monoclinic HfO2 (space group P21/c), Ca on Hf's site next to W on Hf's site; hybrid DFT (HSE06) (remark: the host may rearrange around Ca_Hf–W_Hf(+2)); net spin magnetic moment m_s at defect charge +2 0 μB